Formula & Space group & System & Theory & Result & measured \\
\hline
AgCN & R3m & - & DFT (r2SCAN) & density 4.07 g/cm³; energy above competing phases 475 meV/atom; cohesive energy 4.62 eV/atom & density 3950 kg/m³ (298 K) \\
Ir3Cr & P63/mmc & - & DFT (PBE) & density 18.90 g/cm³; energy above competing phases -110 meV/atom; cohesive energy 6.76 eV/atom; states at Fermi level 0.77 per eV per atom & - \\
CsCr5Te2S6 & C2/m & - & DFT (r2SCAN) & density 4.53 g/cm³; energy above competing phases 19 meV/atom; cohesive energy 3.88 eV/atom & - \\
Mg4SrGeSb2 & R-3m & - & DFT (r2SCAN) & density 3.85 g/cm³; energy above competing phases 11 meV/atom; cohesive energy 2.91 eV/atom & - \\
AuAgBr4 & I4/mcm & - & r2SCAN+rVV10 & density 6.41 g/cm³; energy above competing phases 61 meV/atom; cohesive energy 2.38 eV/atom & - \\
Ru2ThP2 & Pnma & - & DFT (r2SCAN) & density 10.03 g/cm³; energy above competing phases -32 meV/atom; cohesive energy 6.20 eV/atom & - \\
PbBa2Sb2 & Immm & - & r2SCAN+rVV10 & density 6.59 g/cm³; energy above competing phases 7 meV/atom; cohesive energy 3.61 eV/atom; states at Fermi level 0.33 per eV per atom & - \\
Pb2HgS2I2 & C2/m & - & r2SCAN+rVV10 & density 6.93 g/cm³; energy above competing phases -2 meV/atom; cohesive energy 2.87 eV/atom & - \\
LiNa5Sb2 & P4/nmm & - & r2SCAN+rVV10 & density 3.14 g/cm³; energy above competing phases 19 meV/atom; cohesive energy 2.18 eV/atom & - \\
NaCl-type SnSe & - & - & DFT (PBEsol) & density 6.231 g/cm³; mean distance to the nearest neighbour 2.975 Å; lattice constant a 5.951 Å; mean distance from the Sn site to its 6 nearest neighbours 2.975 Å & a = 6.02 Å (halite, 298 K); SnSe (orthorhombic distorted rock salt, Pnma): density 6.18 g/cm³ (300 K) \\
RuNdBa2O6 & C2/m & - & DFT (r2SCAN) & density 6.65 g/cm³; energy above competing phases -41 meV/atom & - \\
InRbH4 & I41/a & - & DFT (PBEsol) & density 3.19 g/cm³ & - \\
HgRb2Cl2F2 & I4/mmm & - & DFT (r2SCAN) & density 4.56 g/cm³; energy above competing phases -43 meV/atom; cohesive energy 2.96 eV/atom & - \\
InPt2ScLu & P42/mnm & - & DFT (r2SCAN) & density 12.10 g/cm³; energy above competing phases 28 meV/atom; cohesive energy 5.57 eV/atom; states at Fermi level 0.56 per eV per atom & - \\
AuYLiGe2 & I-4m2 & - & DFT (r2SCAN) & density 7.87 g/cm³; energy above competing phases -15 meV/atom; cohesive energy 4.08 eV/atom; states at Fermi level 0.21 per eV per atom & - \\
Co17Y2 & R-3m & - & DFT (PBE) & density 8.13 g/cm³; energy above competing phases -22 meV/atom; cohesive energy 5.03 eV/atom; states at Fermi level 1.10 per eV per atom & Co17Y2 (Th2Ni17 type, P63/mmc): density 8.003 g/cm³ (X-ray density) \\
WOCl4 & I4 & - & r2SCAN+rVV10 & density 4.09 g/cm³; energy above competing phases -37 meV/atom; cohesive energy 4.19 eV/atom & density 3.95 g/cm³ (tetragonal) \\
GeC6F3 & P1 & spin-restricted & r2SCAN+rVV10 & density 2.62 g/cm³; cohesive energy 6.24 eV/atom; states at Fermi level 0.00 per eV per atom & - \\
SnY2Rb2S6 & P-31m & - & DFT (r2SCAN) & density 3.46 g/cm³; energy above competing phases 43 meV/atom; cohesive energy 4.46 eV/atom & - \\
HgCuS2 & I-42d & - & DFT (r2SCAN) & density 6.43 g/cm³; energy above competing phases 53 meV/atom; states at Fermi level 0.69 per eV per atom & - \\
NiCeGe & P63/mmc & - & DFT (r2SCAN) & density 7.84 g/cm³; energy above competing phases -37 meV/atom; cohesive energy 4.92 eV/atom & - \\
ZnCd3S4 & P-43m & - & DFT (r2SCAN) & density 4.63 g/cm³; energy above competing phases 13 meV/atom; cohesive energy 2.90 eV/atom & - \\
ZnRu2Li3P3 & P4/nmm & spin-restricted & DFT (r2SCAN) & density 4.56 g/cm³; cohesive energy 3.92 eV/atom; states at Fermi level 0.169 per eV per atom & - \\
Fe3O2Br5 & Imm2 & - & r2SCAN+U+rVV10 & density 3.81 g/cm³; energy above competing phases 141 meV/atom & - \\